| formula | symmetry | functional | remark | result |
|---|---|---|---|---|
| As1 Ga3 N1 Sb1 | Imm2 | PET-OMat-S (machine-learned potential) | - | unit cell volume 250.8 Å³; number of atoms in the cell 12 |
| Ba1 Pd1 Ru1 Si2 | I-4m2 | PBEsol | - | unit cell volume 199.6 Å³; number of formula units Z 2 |
| ordered YGa1.5Al1.5 | R-3m | r2SCAN | - | unit cell volume (hexagonal axes, 48 atoms) 925.9 Å³ |
| Al2 Ir1 Rh1 | P4/mmm | LDA | - | unit cell volume 52.16 Å³; number of atoms in the cell 4 |
| Ge2 Hg1 O8 Ra3 | P-3m1 | r2SCAN | - | unit cell volume 238.1 Å³; number of atoms in the cell 14; volume per atom 17.01 Å³ |
| Au1 Cd2 Ni1 | R3m | HISS | - | unit cell volume (hexagonal axes, 12 atoms) 208.9 Å³ |
| Pb3 S1 Se4 Sn2 | R3m | r2SCAN | - | unit cell volume (hexagonal axes) 840.8 Å³; number of formula units Z 3 |
| tin dioxide | Fddd | r2SCAN | - | unit cell volume 328.1 Å³; number of atoms in the cell 24 |
| MgZrN2 | Pnma | PBEsol | - | unit cell volume 210.3 Å³; number of atoms in the cell 16 |
| Al6 B1 Ga1 P8 | P1 | GFN1-xTB (tight binding) | - | unit cell volume 325.2 Å³; number of formula units Z 1; volume per atom 20.32 Å³ |
| BeO | F-43m | LDA | - | unit cell volume 54.13 Å³; number of atoms in the cell 8; volume per atom 6.766 Å³ |
| In1 Pr1 Se2 | Amm2 | SevenNet-0 (machine-learned potential) | - | unit cell volume 219.0 Å³; number of formula units Z 2; volume per atom 27.38 Å³ |
| Au2HgGeS2Te2 | C2 | MACE-MPA-0 (machine-learned potential) | doubtful: it relaxed to a cell whose proportions differ from the given one's by over 8% | unit cell volume 475.6 Å³; number of formula units Z 2 |
| vacancy-ordered double perovskite cesium hexabromostannate | Fm-3m | PET-MAD-S 1.6+D3(BJ) (machine-learned potential) | - | unit cell volume 1259 Å³; number of atoms in the cell 36 |
| HgMn2SeTe2 | P3m1 | PBEsol | not the ground state | unit cell volume (Z = 1) 177.6 Å³ |
| Er2FeB2 | P42/mnm | PBE | - | unit cell volume (20 atoms) 316.0 Å³ |
| Ge3 O8 Ti1 | P2/m | rigid-ion Morse (force field) | - | unit cell volume 115.9 Å³; number of formula units Z 1; volume per atom 9.659 Å³ |
| Cr3 In1 Mg2 S8 | R-3m | r2SCAN | - | unit cell volume (hexagonal axes, 42 atoms) 829.5 Å³ |
| B4 zinc oxide | - | PBE | - | unit cell volume 48.81 Å³; number of formula units Z 2; volume per atom 12.20 Å³ |
| cubic PbZrO3 | Pm-3m | optB88-vdW | - | unit cell volume (5 atoms) 74.17 Å³ |
| H4 Li4 Pd1 | P4/mmm | r2SCAN | - | unit cell volume 161.8 Å³; number of formula units Z 2; volume per atom 8.990 Å³ |
| pyrochlore yttrium dititanate | Fd-3m | r2SCAN | - | unit cell volume (88 atoms) 1029 Å³; volume per atom 11.69 Å³ |
| Cu1 Nb1 | P63/mmc | r2SCAN | - | unit cell volume (Z = 2) 65.27 Å³ |
| KBrCl2 | R-3m | r2SCAN | - | unit cell volume (hexagonal axes, Z = 3) 482.6 Å³ |
| alpha-molybdenum digermanide | - | SevenNet-l3i5 (machine-learned potential) | - | unit cell volume (Z = 4) 193.1 Å³ |
| Mn1 S4 Se2 V2 | P3m1 | r2SCAN+rVV10 | doubtful | unit cell volume (Z = 1) 172.3 Å³; volume per atom 19.14 Å³ |
| B10 Cs2 Na2 O17 | C2/c | r2SCAN+rVV10 | - | unit cell volume 1481 Å³; number of atoms in the cell 124 |
| KIO4 | I41/a | r2SCAN+D3 | - | unit cell volume 401.8 Å³; number of formula units Z 4 |
| Be2 P2 Sr1 | P-3m1 | MS2 | - | unit cell volume (5 atoms) 86.64 Å³ |
| Bi3 La1 | I4/mmm | r2SCAN+rVV10 | - | unit cell volume (8 atoms) 248.9 Å³; volume per atom 31.11 Å³ |
| Cd4 Hg2 S3 Se3 | P3m1 | r2SCAN | - | unit cell volume (Z = 1) 329.3 Å³ |
| Ag1 F6 Na1 Pt1 | P312 | r2SCAN-L | - | unit cell volume 133.2 Å³; number of formula units Z 1; volume per atom 14.80 Å³ |